Simulation summary

ordered AlP0.5As0.5 (space group Pca21, #29), neutral Vac_P center, 32-atom supercell, elemental reference states; HSE06 hybrid DFT; ΔE_f 3.28 eV
ordered Ge0.3125Si0.6875 (space group P1, #1); r2SCAN meta-GGA; dE_g/dP -16.8 meV/GPa; theoretical derivative of the band gap with respect to ln V 1.50 eV; theoretical direct-gap volume deformation potential a_V 1.26 eV; bulk modulus under hydrostatic loading 89.2 GPa
Pd2SnO6 (space group C2/m, #12), temperature: 300 K; r2SCAN+rVV10; lattice thermal conductivity (κ_l) along [100] 32 W/(m·K); LTC along the b-axis 85 W/(m·K); phonon thermal conductivity parallel to c 28 W/(m·K)
Bi5Cu4S10 (space group C2/m, #12); r2SCAN meta-GGA; shear elastic modulus 21.7 GPa; Young's modulus E 56.9 GPa; ν 0.31; mass density 6.43 g/cm³; bulk modulus under hydrostatic loading 48.2 GPa; universal anisotropy index A^U 0.50 [experiment: density 6.39 g/cm³ (single crystal, X-ray density, X-ray diffraction)]
CaAg2GaF8 (space group P2/m, #10); r2SCAN meta-GGA; V/N 14.4 Å³/atom
Pd8Ga2S (space group C2/m, #12); r2SCAN meta-GGA; absorption cross section per unit volume of a small sphere in water from 400 to 700 nm 16 μm²/μm³; absorption cross section per unit volume of a small sphere in water from 700 to 1350 nm 5.8 μm²/μm³
orthorhombic BaSiO3(001)/hexagonal BeO(10-10); r2SCAN+rVV10; interfacial work of separation 1.47 J m-2; closest atomic contact across the interface 1.65 Å; interface dipole -2.47 eV
Be2GeSiAs4 (space group I-4, #82), self-trapped electron; r2SCAN meta-GGA (remark: no self-trapped carrier was found); E_ST 0.00 eV
Ta2AuC (space group P63/mmc, #194); r2SCAN meta-GGA; intensity reflection coefficient at 450 nm 45 %; intensity reflection coefficient at 550 nm 48 %; intensity reflection coefficient at 633 nm 54 %; intensity reflection coefficient at 650 nm 55 %
cubic Ta(110)/rhombohedral AgScO2(11-20), fit 4; r2SCAN+rVV10 (remark: this method failed a lab check: work of separation); interfacial work of separation 3.06 J m-2
LaCuAl (space group Pnma, #62); r2SCAN meta-GGA; La 5d partial density of states at the Fermi level per eV per La atom 0.79; La 4f partial density of states at the Fermi level per eV per La atom 0.11; Cu 3d partial density of states at the Fermi level per eV per Cu atom 0.12; Al 3p partial density of states at the Fermi level per eV per Al atom 0.66
Ba4BiSn3O12 (space group Im-3m, #229); r2SCAN meta-GGA; electric field gradient V_zz at Ba 3.22 ×10²¹ V/m²; asymmetry parameter of the electric field gradient at Ba 0.00; magnitude of e²qQ/h at the Ba site 18.4 MHz; highest-frequency Ba NQR line 9.18 MHz; electric field gradient V_zz at Bi 0.00 ×10²¹ V/m²; electric field gradient V_zz at Sn -4.71 ×10²¹ V/m²
La6Mg5Ga (space group Cmmm); r2SCAN meta-GGA; ε′(633 nm) -7.5; absorptive part ε_2 of the complex permittivity for 633 nm light 21
AgAlSiTe4 (space group I-4, #82); r2SCAN+rVV10 and r2SCAN; frequency of the strongest IR mode 306 cm-1; IR intensity of the most intense mode 528 km/mol; IR intensity summed over all modes 1506 km/mol; frequency of the highest polar LO mode 369 cm-1
Ag3CrF7 (space group Cm, #8); r2SCAN+U; V/N 13.5 Å³/atom
BaPaTaS6 (space group P-31c, #163); r2SCAN+rVV10; average Bader charge of Ba 1.58 e; average Bader charge of Pa 2.35 e; average Bader charge of Ta 2.27 e; average Bader charge of S -1.03 e